Simulation summary

| Compound | Space group | Case | Functional | Remark | Result |
|---|---|---|---|---|---|
| tetragonal Pt<sub>4</sub>IrCoMn<sub>2</sub> | P4/mmm | (2,2) superlattice | PBEsol+DMFT | not the ground state | largest lasting moment of a d shell in the paramagnet 3.618 μB; largest instantaneous moment of a d shell 3.780 μB |
| Hg(NO3)(OH) | P21/c | - | HSE06 | - | theoretical least direct gap 3.78 eV; theoretical band gap with spin-orbit coupling 3.73 eV; theoretical least direct gap with spin-orbit coupling 3.73 eV |
| Ca3PbS4 | P4/mmm | at 2 GPa | MS1 | - | theoretical smallest direct gap 1.326 eV |
| monoclinic SnZnF<sub>4</sub> | C2/c | - | r2SCAN | - | energy of formation -2.39 eV per atom |